* Mn3ZnC (Pm-3m, No. 221): r2SCAN energy of the cheapest swap of two unlike atoms 1.30 eV
* Sc4Co7Sb4 (P-43m), elements: metals: r2SCAN energy of the cheapest swap of two unlike atoms 2.34 eV
* Rb2HfTe3 (P2_1/c, No. 14), elements: metals: r²SCAN+rVV10 energy of the cheapest swap of two unlike atoms 2.13 eV
* MgSi (P2_1/m, No. 11): r2SCAN energy of the cheapest swap of two unlike atoms 2.12 eV
* Co3Ga (P6_3/mmc, No. 194): r2SCAN energy of the cheapest swap of two unlike atoms 0.05 eV
* CaFe3O(PO4)3 (P2_1/m, No. 11): r²SCAN+U energy of the cheapest swap of two unlike atoms 2.24 eV